Simulation summary

According to PBEsol+DMFT, Nb2Si (space group I4/mcm) has an electronic specific heat coefficient of 4.899 mJ/(mol K²). At the PBEsol+DMFT level, NiPY2 (space group Amm2) shows an electronic specific heat coefficient of 7.404 mJ/(mol K²). According to PBEsol+DMFT, CoPdPt2 (space group R-3m) has an electronic specific heat coefficient of 62.60 mJ/(mol K²). At the PBEsol+DMFT level, AgInNi2 (space group P4/mmm) shows an electronic specific heat coefficient of 3.736 mJ/(mol K²). At the PBEsol+DMFT level, Cr2MoVN4 (space group P-6m2) (-0.75% biaxial strain in the (0001) plane) shows an electronic specific heat coefficient of 14.496 mJ/(mol K²). According to PBEsol+DMFT, a CoGeSiTi(100) slab (space group Pmn2_1) (film 5.7 angstroms in thickness) has an electronic specific heat coefficient of 9.560 mJ/(mol K²). According to PBEsol+DMFT, NbSc2Zn (space group P4/mmm) has an electronic specific heat coefficient of 9.184 mJ/(mol K²). According to PBEsol+DMFT, ordered Na0.75Li0.25RuO2 (space group C2/m) has an electronic specific heat coefficient of 9.888 mJ/(mol K²).